r2SCAN+U gives Sr₂NiTaO₆ (space group Fm3̄m) (remark: the magnetic order is undecided) a total spin moment per formula unit of 1.0 μB.
DFT (r2SCAN) gives Na₂Au (space group I4/mcm) a total spin moment per formula unit of 0.00 μB.
optB86b-vdW gives TiCu₂Pd (space group P4/mmm) (remark: another spin order may be lower) a total spin moment per formula unit of 1.21 μB.
r2SCANh gives Zn₃Si₂As₆H₄ (space group I4̄2d) a total spin moment per formula unit of 0.00 μB.
HSE12s gives RhCo₂NiAg₂ (space group P1) (remark: another spin order may be lower) a total spin moment per formula unit of 6.36 μB.
r2SCAN+rVV10 predicts that La₄PI₅ (space group Pmmn) has a total spin moment per formula unit of 0.00 μB.
r2SCAN+rVV10 gives Ca₃ZnO (space group Pm3̄m) a total spin moment per formula unit of 0.00 μB.
r2SCAN+rVV10 gives o'-P₂O₅ (space group Pnma) a total spin moment per formula unit of 0.00 μB.
DFT (PBE) gives CsPO₃ (space group Pnma) a total spin moment per formula unit of 0.00 μB.
DFT (PBEsol) predicts that Hf2ZrCrN2 (space group Amm2) (remark: another spin order may be lower) has a total spin moment per formula unit of 0.80 μB.
r2SCAN+U predicts that Cs2CrCl5 (space group P4/mmm) has a total spin moment per formula unit of 0.00 μB.
DFT (r2SCAN) predicts that Ti₄PdZnGa₁₀ (space group P4/mmm) has a total spin moment per formula unit of 0.00 μB.
DFT (r2SCAN) predicts that YPtAs (space group F4̄3m) has a total spin moment per formula unit of 0.00 μB.
DFT (r2SCAN) gives AlSi2C2N (space group P63mc) a total spin moment per formula unit of 0.00 μB.
DFT (r2SCAN) gives SnGeO₃ (space group P3̄1c) a total spin moment per formula unit of 0.00 μB.
DFT (r2SCAN) gives HfMnZn₂ (space group R3̄m) a total spin moment per formula unit of 0.00 μB.